Computed values

* BeZn3S3Se (Cm): DFT (PBEsol) (remark: without LO-TO splitting) highest Γ-point phonon frequency 522 cm-1
* Cu3VS4(001) slab (I-42m): RPBE H adsorption energy (RPBE) 0.77 eV